compound, space group, case, theory, ΔH_f [eV/atom]
orthorhombic KCeMnTe3, Cmcm, -, r2SCAN+rVV10, -1.29
tetragonal ordered Zr2Si0.5Ge0.5, P4/nbm, 1 + 1 superlattice, HSE06, -0.86
monoclinic Sn2OF2, C2/m, -, HSE06, -1.87
trigonal Sn3S5Te, P3m1, -, r2SCAN+rVV10, -0.46